Calculated properties

r2SCAN predicts that AuCa2Zn3 in Fmmm has a states at the Fermi level per eV per atom of its element (Ca 3d) of 0.50, a states at the Fermi level per eV per atom of its element (Au 5d) of 0.037 and a states at the Fermi level per eV per atom of its element (Zn 3d) of 0.005.
r2SCAN gives La5RuIn2 in Pbam a unscreened plasma energy of free electrons of 2.10 eV, a least unscreened plasma energy over polarisations of 2.02 eV, a lowest plasmon of 11.36 eV, a plasmonic quality −ε1/ε2 at 633 nm of 0.01, a sunlight absorbed by an opaque piece of 44 % and a daylight through a 10 nm film of 24 %.
HSE06+D3 predicts that carbon diselenide (CSe2) in R-3c (at 1 GPa) has a computed smallest direct gap of 2.978 eV and a median energy of the optical transitions of 4.409 eV.
r2SCAN predicts that Ga2RuY in Pnma has a field gradient Vzz (Ga) of 10.8 ×10²¹ V/m², a field gradient's asymmetry (Ga) of 0.58, a quadrupole coupling size (Ga) of 44.7 MHz and a highest NQR line (Ga) of 23.6 MHz.
r2SCAN+rVV10 and r2SCAN gives wurtzite CuI in P63mc (remark: signs depend on the cell's orientation) a piezoelectric strain coefficient (d15) of -3.5 pC/N, a piezoelectric strain coefficient (d31) of -1.4 pC/N and a piezoelectric strain coefficient (d33) of 2.2 pC/N.
r2SCAN+rVV10 shifted to the HSE06 gap predicts that CaCdSbI in R-3m has a refractive index at long wavelengths of 2.79, an electronic permittivity of 7.77, a refractive index at 589 nm of 3.26, a birefringence at long wavelengths of 0.122, a birefringence at 589 nm of 0.302 and an onset of direct absorption at 1 per μm of 1.92 eV.
r2SCAN predicts that BaCd2Sb2 in I41/amd has an energy of formation of -0.5 eV/atom.
r2SCAN predicts that Cu2(OH)3Cl in Pnma (at 300 K) has a cubic forces at classical thermal displacements percent of harmonic of 20 and a four phonon percent of heat carrying phonons scattering of 13.
r2SCAN gives magnesium tungstate (MgWO4) in Pbcn (at 600 K) a frequency below which heat is carried (50%) of 71 cm-1 and a frequency below which heat is carried (90%) of 282 cm-1.
HSE06 gives interstitial hydrogen in BaCu2O2 in I41/amd a transition level above valence band (+1/0) of 1.75 eV, a transition level below conduction band (+1/0) of 0.83 eV, a transition level above valence band (0/-1) of 1.75 eV and a transition level below conduction band (0/-1) of 0.83 eV.
r2SCAN predicts that HfScY in Cmcm has an absorption of a small sphere in water (400 to 700 nm) of 16 μm²/μm³ and an absorption of a small sphere in water (700 to 1350 nm) of 5.6 μm²/μm³.
r2SCAN shifted to the HSE06 gap predicts that Sm2MoO6 in C2/c has a refractive index at 589 nm (along b) of 2.14, a refractive index at 589 nm (along c) of 2.19 and a refractive index at 589 nm (perpendicular to the bc plane) of 2.24.
r2SCAN with HSE06 band edges gives a native oxygen interstitial in CaCu2O4 in I41/a (in equilibrium with the phases into which the crystal would decompose) a formation energy with Fermi level at valence band top (charge +1) of 1.92 eV and a formation energy with Fermi level at valence band top (charge 0) of 2.67 eV.
r2SCAN+rVV10 with HSE06 band edges gives a zircon-type HfSiO4(100)/tetragonal Bi2OS2(001) heterostructure a valence offset (film less substrate) of -3.26 eV and a conduction offset (film less substrate) of 3.09 eV.
r2SCAN predicts that Pt alloyed with Cu (T = 550 K) has a free energy of segregation to grain boundaries of 0.085 eV, a segregation energy at the deepest site of -0.037 eV and a volume added per dissolved atom of -3.27 Å³.
r2SCAN predicts that Ba2O6RhTa in P63/mmc has a r2SCAN gap without the coupling of 2.27 eV.